Calculated properties

ScMo2B2 (#127) was studied in r²SCAN, where its L* (CIELAB colour) equals 79, its CIE 1976 a* coordinate equals 0.00, its b* value equals 3 and its C* equals 3.

Pt2CrSe6 (#12) (at 300 kelvin) was studied in r²SCAN+rVV10 (remark: metallic, and in good metals electrons carry most of the heat; the lattice part leaves out scattering by electrons, so may be too high), where its a-axis lattice thermal conductivity of a single 100 nm grain equals 1.1 W m⁻¹ K⁻¹, its lattice contribution to the thermal conductivity along b within one grain of size 100 nm equals 12 W m⁻¹ K⁻¹ and its phonon thermal conductivity in the c direction inside one 100 nm grain equals 3.5 W m⁻¹ K⁻¹.

Within r²SCAN, amorphous Cu73W14Ta13 (remark: a learned potential made the glass) is found to have a ρ of 11.960 g/cm³, a mean number of nearest neighbours of 12.293, an average bond length d_avg of 2.649 angstrom and an E_form of 0.206 eV/atom.

Within HSE06, CoHPO3·H2O (#29) is found to have a maximum magnitude of the atomic-sphere moment μ(Co) of 2.65 Bohr magnetons.

Within r²SCAN+rVV10, FrRbBr2 (#166) is found to have a number of electrons in occupied 4p states per Rb atom of 6.0, a centroid of the occupied Rb 4p PDOS (E_VBM = 0) of -8.70 eV, a number of electrons in occupied 4p states per Br atom of 5.8 and a centroid of the occupied Br 4p PDOS (E_VBM = 0) of -0.32 eV.

silver(I) selenide (#62) was studied in r²SCAN + SOC (remark: The undoped crystal's own electrons and holes change the coefficient by 10 μV/K or more up to 10¹⁹ per cm³ at 300 K, up to 10²⁰ at 600 K and up to 10²⁰ at 900 K, and the second set's often at heavier doping and lower temperature too. Those values hang on the gap, and on giving electrons and holes the same relaxation time. r2SCAN usually makes a gap too narrow. HSE06 gives these bands a gap of 0.28 eV), where its undoped electrical conductivity over relaxation time along the a axis at room temperature equals 1.0 ×10¹⁸ per Ω m s, its undoped electrical conductivity over relaxation time along the a axis at 600 K equals 5.2 ×10¹⁸ per Ω m s, its undoped electrical conductivity over relaxation time along the a axis at 900 K equals 11 ×10¹⁸ per Ω m s, its relaxation-time-normalized electrical conductivity of the undoped crystal parallel to the b axis at room temperature equals 0.91 ×10¹⁸ per Ω m s, its relaxation-time-normalized electrical conductivity of the undoped crystal parallel to the b axis at 600 K equals 3.8 ×10¹⁸ per Ω m s and its relaxation-time-normalized electrical conductivity of the undoped crystal parallel to the b axis at 900 K equals 7.2 ×10¹⁸ per Ω m s.

TaSnS3Se (Pmc21) was studied in HSE06, where its near-Fermi-level density of states (DOS, window half-width ≈ 0.4 eV) equals 0.243 states/eV per atom.

Within r²SCAN+U, Rb2WF7 (Pmn21) is found to have a volume of 18.3 A^3/atom.